Compound  Symmetry  Theory  Result
tetragonal Cu₂AuSnSe₄  I4̄2m, no. 121  r2SCAN  unscreened plasma energy of the conduction electrons 2.79 eV; energy of the lowest-lying plasmon 14.86 eV; absorptance averaged over the solar spectrum in the opaque limit 68 %; daylight transmittance of a 10 nm film 63 %; width of the photon-energy range with hyperbolic dispersion 0.00 eV; mean ε2 over 800–2500 nm (interband only, no Drude term) 8.8
MoAs2  C2/m  r2SCAN  unscreened plasma energy of the conduction electrons 2.80 eV; minimum unscreened plasma energy over polarizations 1.94 eV; energy of the lowest-lying plasmon 21.79 eV; absorptance averaged over the solar spectrum in the opaque limit 52 %; daylight transmittance of a 10 nm film 24 %; width of the photon-energy range with hyperbolic dispersion 0.00 eV
orthorhombic Y₃Rh₄Sn₄  Immm, no. 71  r2SCAN  unscreened plasma energy of the conduction electrons 3.25 eV; minimum unscreened plasma energy over polarizations 2.03 eV; energy of the lowest-lying plasmon 14.35 eV; plasmonic FOM (−Re ε/Im ε) at 633 nm 0.10; absorptance averaged over the solar spectrum in the opaque limit 45 %; daylight transmittance of a 10 nm film 35 %
La8MgAl2  Immm  r2SCAN  unscreened plasma energy of the conduction electrons 2.40 eV; minimum unscreened plasma energy over polarizations 2.32 eV; energy of the lowest-lying plasmon 10.91 eV; plasmonic FOM (−Re ε/Im ε) at 633 nm 0.49; absorptance averaged over the solar spectrum in the opaque limit 33 %; daylight transmittance of a 10 nm film 21 %
tetragonal Sr₂La₄Sb₃N₂  I4/mmm, no. 139  r2SCAN+rVV10  unscreened plasma energy of the conduction electrons 1.79 eV; minimum unscreened plasma energy over polarizations 0.28 eV; energy of the lowest-lying plasmon 0.74 eV; width Δ(ħω) of the transparency band above the plasmon 0.49 eV; absorptance averaged over the solar spectrum in the opaque limit 68 %; daylight transmittance of a 10 nm film 51 %
orthorhombic AgSnTeS₄  Imma, no. 74  r2SCAN  unscreened plasma energy of the conduction electrons 2.41 eV; minimum unscreened plasma energy over polarizations 1.83 eV; energy of the lowest-lying plasmon 16.91 eV; absorptance averaged over the solar spectrum in the opaque limit 64 %; daylight transmittance of a 10 nm film 39 %; width of the photon-energy range with hyperbolic dispersion 0.00 eV
hexagonal SrTa₃Se₆  P6₃/mcm, no. 193  r2SCAN+rVV10  unscreened plasma energy of the conduction electrons 2.08 eV; minimum unscreened plasma energy over polarizations 1.29 eV; energy of the lowest-lying plasmon 0.74 eV; width Δ(ħω) of the transparency band above the plasmon 0.98 eV; absorptance averaged over the solar spectrum in the opaque limit 71 %; daylight transmittance of a 10 nm film 45 %
SrCu2Sb2  C2/m  r2SCAN  unscreened plasma energy of the conduction electrons 2.07 eV; minimum unscreened plasma energy over polarizations 1.36 eV; energy of the lowest-lying plasmon 13.09 eV; absorptance averaged over the solar spectrum in the opaque limit 49 %; daylight transmittance of a 10 nm film 23 %; width of the photon-energy range with hyperbolic dispersion 0.00 eV
orthorhombic Sc₂PtCu₂  Immm, no. 71  r2SCAN  unscreened plasma energy of the conduction electrons 4.33 eV; minimum unscreened plasma energy over polarizations 3.76 eV; energy of the lowest-lying plasmon 12.41 eV; plasmonic FOM (−Re ε/Im ε) at 633 nm 0.23; absorptance averaged over the solar spectrum in the opaque limit 43 %; daylight transmittance of a 10 nm film 32 %
orthorhombic Nb₃Rh₂Pt₃  Pmmm, no. 47  r2SCAN  unscreened plasma energy of the conduction electrons 4.43 eV; minimum unscreened plasma energy over polarizations 3.88 eV; energy of the lowest-lying plasmon 12.44 eV; plasmonic FOM (−Re ε/Im ε) at 633 nm 0.06; absorptance averaged over the solar spectrum in the opaque limit 36 %; daylight transmittance of a 10 nm film 11 %
trigonal Sr₂PdSn₆  P3̄m1, no. 164  r2SCAN  unscreened plasma energy of the conduction electrons 4.90 eV; minimum unscreened plasma energy over polarizations 3.90 eV; energy of the lowest-lying plasmon 12.58 eV; plasmonic FOM (−Re ε/Im ε) at 633 nm 0.26; absorptance averaged over the solar spectrum in the opaque limit 34 %; daylight transmittance of a 10 nm film 22 %
monoclinic Pd₃Au₈  C2/m, no. 12  r2SCAN  unscreened plasma energy of the conduction electrons 6.33 eV; minimum unscreened plasma energy over polarizations 5.87 eV; energy of the lowest-lying plasmon 23.86 eV; plasmonic FOM (−Re ε/Im ε) at 633 nm 0.49; absorptance averaged over the solar spectrum in the opaque limit 33 %; daylight transmittance of a 10 nm film 31 %
tetragonal Ni₉GaSi₂  P4/mmm, no. 123  r2SCAN  unscreened plasma energy of the conduction electrons 2.25 eV; minimum unscreened plasma energy over polarizations 2.14 eV; energy of the lowest-lying plasmon 19.50 eV; plasmonic FOM (−Re ε/Im ε) at 633 nm 0.48; absorptance averaged over the solar spectrum in the opaque limit 32 %; daylight transmittance of a 10 nm film 17 %
MgZrNiIr  F-43m  r2SCAN  unscreened plasma energy of the conduction electrons 5.26 eV; energy of the lowest-lying plasmon 14.60 eV; absorptance averaged over the solar spectrum in the opaque limit 42 %; daylight transmittance of a 10 nm film 35 %; mean ε2 over 800–2500 nm (interband only, no Drude term) 36
tetragonal Nb₅W₄  I4/mmm, no. 139  r2SCAN  unscreened plasma energy of the conduction electrons 6.59 eV; minimum unscreened plasma energy over polarizations 6.09 eV; energy of the lowest-lying plasmon 14.38 eV; plasmonic FOM (−Re ε/Im ε) at 633 nm 0.10; absorptance averaged over the solar spectrum in the opaque limit 33 %; daylight transmittance of a 10 nm film 19 %
tetragonal TiPd₂Au  P4/mmm, no. 123  r2SCAN  unscreened plasma energy of the conduction electrons 4.10 eV; minimum unscreened plasma energy over polarizations 4.02 eV; energy of the lowest-lying plasmon 9.76 eV; absorptance averaged over the solar spectrum in the opaque limit 45 %; daylight transmittance of a 10 nm film 17 %; width of the photon-energy range with hyperbolic dispersion 0.00 eV
orthorhombic Rh₆AuZn₅  Immm, no. 71  r2SCAN  unscreened plasma energy of the conduction electrons 4.39 eV; minimum unscreened plasma energy over polarizations 3.97 eV; energy of the lowest-lying plasmon 18.22 eV; plasmonic FOM (−Re ε/Im ε) at 633 nm 0.19; absorptance averaged over the solar spectrum in the opaque limit 34 %; daylight transmittance of a 10 nm film 26 %
Y4NiPd  C2/c  r2SCAN  unscreened plasma energy of the conduction electrons 2.19 eV; minimum unscreened plasma energy over polarizations 1.88 eV; energy of the lowest-lying plasmon 11.76 eV; plasmonic FOM (−Re ε/Im ε) at 633 nm 0.20; absorptance averaged over the solar spectrum in the opaque limit 43 %; daylight transmittance of a 10 nm film 35 %
orthorhombic TiPt₂  Cmcm, no. 63  r2SCAN  unscreened plasma energy of the conduction electrons 3.95 eV; minimum unscreened plasma energy over polarizations 2.97 eV; energy of the lowest-lying plasmon 11.85 eV; absorptance averaged over the solar spectrum in the opaque limit 44 %; daylight transmittance of a 10 nm film 16 %; width of the photon-energy range with hyperbolic dispersion 0.00 eV
monoclinic Ta₄Nb₅Rh₂  C2/m, no. 12  r2SCAN  unscreened plasma energy of the conduction electrons 4.26 eV; minimum unscreened plasma energy over polarizations 3.54 eV; energy of the lowest-lying plasmon 21.35 eV; plasmonic FOM (−Re ε/Im ε) at 633 nm 0.36; absorptance averaged over the solar spectrum in the opaque limit 32 %; daylight transmittance of a 10 nm film 16 %
tetragonal Ni₅CuSb₂  I4/mmm, no. 139  r2SCAN  unscreened plasma energy of the conduction electrons 4.65 eV; minimum unscreened plasma energy over polarizations 4.56 eV; energy of the lowest-lying plasmon 16.58 eV; plasmonic FOM (−Re ε/Im ε) at 633 nm 0.40; absorptance averaged over the solar spectrum in the opaque limit 41 %; daylight transmittance of a 10 nm film 32 %
hexagonal Mg₃Ru₂PdSn₃  P6̄2m, no. 189  r2SCAN  unscreened plasma energy of the conduction electrons 3.58 eV; minimum unscreened plasma energy over polarizations 3.27 eV; energy of the lowest-lying plasmon 16.25 eV; absorptance averaged over the solar spectrum in the opaque limit 46 %; daylight transmittance of a 10 nm film 34 %; width of the photon-energy range with hyperbolic dispersion 0.00 eV
tetragonal ScZr₂Ru  P4mm, no. 99  r2SCAN  unscreened plasma energy of the conduction electrons 3.25 eV; minimum unscreened plasma energy over polarizations 2.48 eV; energy of the lowest-lying plasmon 12.59 eV; plasmonic FOM (−Re ε/Im ε) at 633 nm 0.10; absorptance averaged over the solar spectrum in the opaque limit 41 %; daylight transmittance of a 10 nm film 26 %
SrPd2In  R-3m  r2SCAN  unscreened plasma energy of the conduction electrons 6.14 eV; minimum unscreened plasma energy over polarizations 4.02 eV; energy of the lowest-lying plasmon 9.87 eV; plasmonic FOM (−Re ε/Im ε) at 633 nm 0.49; absorptance averaged over the solar spectrum in the opaque limit 35 %